First-principles data

We ran DFT (PBEsol) on CdInBiTe [R3m, No. 160] and found that its bulk modulus is 38 GPa. When Cr8Ni [I4/mmm, No. 139] is calculated with MACE-MPA-0 (machine-learned potential), the bulk modulus is 170 GPa. We ran r2SCAN meta-GGA on YZr2Al6 [P6/mmm, No. 191] and found that its bulk modulus is 102 GPa. When Nd3FeSn [Pm-3m, No. 221] is calculated with PET-OMat-S (machine-learned potential), the bulk modulus is 44 GPa. We ran r2SCAN meta-GGA on CoZnAs [P4/nmm] and found that its bulk modulus is 121 GPa. We ran DFT (PBEsol) on Cu2HgGeSeS2Te [Cm] and found that its bulk modulus is 67 GPa. When Y4HfN5 [I4] is calculated with r2SCAN meta-GGA, the bulk modulus is 181 GPa. When Sc4AuAg2Al [R-3m, No. 166] (on the lattice of Sc4AuAg2In) is calculated with DFT (PBEsol), the bulk modulus is 83 GPa. When Hf2WPt [P4/mmm, No. 123] is calculated with HSE06 hybrid DFT, the bulk modulus is 189 GPa. When Mg8In3 [C2/m, No. 12] is calculated with PET-OMat-S (machine-learned potential), the bulk modulus is 38 GPa. When CoPd2 [I4/mmm, No. 139] is calculated with DFT (PBEsol), the bulk modulus is 208 GPa. When Sc2NiAgC [P4/mmm] is calculated with r2SCAN meta-GGA, the bulk modulus is 127 GPa. When NaCu2Ga3 [Cmcm, No. 63] is calculated with r2SCAN meta-GGA, the bulk modulus is 67 GPa. When Ni6SnSb [Pmmn, No. 59] is calculated with r2SCAN meta-GGA, the bulk modulus is 187 GPa. When strontium tetraborate (SrB4O7) [Pmn21, No. 31] is calculated with r2SCAN meta-GGA, the bulk modulus is 160 GPa. We ran MACE-MPA-0 (machine-learned potential) on TiNb4AlC2 [P-6m2] and found that its bulk modulus is 179 GPa.